Crystal & Symmetry & Functional & R at λ = 450 nm [%] & R at λ = 550 nm [%] & R at λ = 633 nm [%] & R at λ = 650 nm [%] \\
\hline
Eu-Hg compound EuHg & Pm-3m & r²SCAN & 58 & 53 & 57 & 58 \\
Ni-Rh-Zn-In compound NiRh₄ZnIn₂ & P4/mmm & r²SCAN & 56 & 57 & 59 & 59 \\
thorium cobalt silicide ThCo₂Si₂ & I4/mmm & r²SCAN & 43 & 42 & 41 & 41 \\
In9Ga2Bi & P4/mmm & r²SCAN & 87 & 87 & 86 & 86 \\
Ta-Rh-Pd-Pt compound TaRhPdPt & I-4m2 & r²SCAN & 52 & 52 & 51 & 52 \\
Ti-Zn-Al compound Ti₃ZnAl₂ & P4/mmm & r²SCAN & 51 & 50 & 52 & 52 \\
Y-Cu-In compound YCuIn & P-62m & r²SCAN & 47 & 53 & 51 & 53 \\
Sr-Rh-Au-In compound Sr₂RhAuIn₄ & Amm2 & r²SCAN & 53 & 49 & 51 & 51 \\
Ti-Zn compound Ti₈Zn & I4/mmm & r²SCAN & 51 & 55 & 57 & 58 \\
Y-Ru-Ga compound Y₂RuGa₈ & P4/mmm & r²SCAN & 60 & 64 & 63 & 63 \\
Ti-Zn compound TiZn₃ & P6₃/mmc & r²SCAN & 48 & 48 & 47 & 49 \\
Mg-Ni-Ga compound MgNi₃Ga₂ & P6₃/mmc & r²SCAN & 46 & 52 & 62 & 64 \\
Ba-Ga-Sn compound Ba₃Ga₂Sn₄ & C2/m & r²SCAN & 54 & 51 & 50 & 49 \\
scandium titanium nitride ScTi₂N₂ & Immm & r²SCAN & 45 & 42 & 44 & 45 \\
Sr-In-Bi compound SrIn₂Bi₂ & Cmcm & r2SCAN+rVV10 & 67 & 65 & 61 & 60 \\
Ag-Zn-Al compound AgZn₂Al & R-3m & r²SCAN & 80 & 82 & 82 & 81 \\